Simulation summary

We ran r2SCAN meta-GGA on ZnZrTe₂ (Amm2) and found that its E_f is -0.7 eV per atom.